## C2H6Cl2SSe (P21, no. 4)
r²SCAN+D3(BJ) results
unit-cell volume (Z = 2): 334.9 Å³
volume per atom: 13.96 Å³